Q: What does HSE06 give for RbBaYF₆ (P-6)?
A: The total magnetic moment is 0.00 μB per formula unit.

Q: What does r²SCANh give for HgZn₃Be₈Se₁₂ (Cm)?
A: The total magnetic moment per formula unit is 0.00 μB.

Q: What does TM give for FeCoAs (P-62m) (remark: other calculations of this phase find no net moment)?
A: The magnetic moment per formula unit is 2.13 μB.

Q: What does r2SCAN give for Ba₂Sr₃Mg₃ (Immm)?
A: The total magnetic moment is 0.02 μB per formula unit.